Computed values

r²SCAN gives the neutral selenium vacancy (VSe) (3-fold site) in Ti2Se3 in P2_1/m (30-atom simulation cell) an average outward displacement of the defect's nearest neighbors of 0.308 Å and a maximum atomic displacement in the host lattice of 0.348 Å.
r²SCAN predicts that the neutral nitrogen vacancy (VN) (site 3 of 5) in Hf3Nb4C2N5 in Cm (42-atom simulation cell) has an average outward displacement of the defect's nearest neighbors of 0.017 Å and a maximum atomic displacement in the host lattice of 0.099 Å.
r²SCAN gives the neutral niobium vacancy (VNb) (next to 14 Nb) in Nb5Au2 in I4/mmm (35-atom simulation cell) an average outward displacement of the defect's nearest neighbors of -0.004 Å and a maximum atomic displacement in the host lattice of 0.079 Å.
r²SCAN gives a neutral Se vacancy (site 2 of 4) in Pb6SSe4Te in P1 (36-atom cell) an average outward displacement of the defect's nearest neighbors of -0.082 Å and a maximum atomic displacement in the host lattice of 0.361 Å.
r²SCAN predicts that a neutral Rb-on-K antisite in Rb2KNiF6 in Fm-3m (40-atom cell) has an average outward displacement of the defect's nearest neighbors of 0.089 Å and a maximum atomic displacement in the host lattice of 0.089 Å.
r²SCAN gives the neutral boron vacancy (VB) (3-fold site) in Ti2NbB4 in Immm (35-atom simulation cell) an average outward displacement of the defect's nearest neighbors of 0.086 Å and a maximum atomic displacement in the host lattice of 0.101 Å.
r2SCAN+rVV10 gives the neutral tungsten vacancy (VW) (site 2 of 4) in ordered WS0.25Te1.75 in Cm (24-atom simulation cell) an average outward displacement of the defect's nearest neighbors of -0.058 Å and a maximum atomic displacement in the host lattice of 0.413 Å.
r²SCAN predicts that the neutral germanium vacancy (VGe) (site 2 of 11) in SnGe11 in Pm (24-atom simulation cell) (remark: doubtful: a label or description may not fit the structure that was computed) has an average outward displacement of the defect's nearest neighbors of -0.603 Å.